{"formula": "trirutile Ta2VO6", "case": "at 600 K", "xc": "r2SCAN+U", "a-axis phonon thermal conductivity κph [W m⁻¹ K⁻¹]": 4.6, "b-direction phonon thermal conductivity kph [W m⁻¹ K⁻¹]": 4.6, "lattice thermal conductivity along the c axis [W m⁻¹ K⁻¹]": 4.0}
{"formula": "Ca4Se3S", "sg": "P2/c", "case": "at 300 K", "xc": "r2SCAN+rVV10", "lattice component of thermal conductivity (κl) [W m⁻¹ K⁻¹]": 9.1, "lattice thermal conductivity κl in the absence of isotopic disorder [W m⁻¹ K⁻¹]": 9.5, "phonon thermal conductivity κph in grains of size 100 nm [W m⁻¹ K⁻¹]": 5.2, "thermal diffusivity of the lattice [mm²/s]": 5.8, "isochoric heat capacity per unit volume [MJ/(m³ K)]": 1.56, "specific-heat-weighted anharmonic phonon linewidth in percent of frequency": 0.83}
{"formula": "CaCoOS", "sg": "P63mc", "case": "at 600 K", "xc": "r²SCAN", "a-axis phonon thermal conductivity κph [W m⁻¹ K⁻¹]": 4.8, "b-direction phonon thermal conductivity kph [W m⁻¹ K⁻¹]": 4.8, "lattice thermal conductivity along the c axis [W m⁻¹ K⁻¹]": 3.1}
{"formula": "YCuS2", "sg": "P2/m", "case": "at 300 K", "xc": "r²SCAN", "a-axis phonon thermal conductivity κph [W m⁻¹ K⁻¹]": 2.2, "b-direction phonon thermal conductivity kph [W m⁻¹ K⁻¹]": 3.1, "lattice thermal conductivity along the c axis [W m⁻¹ K⁻¹]": 2.0}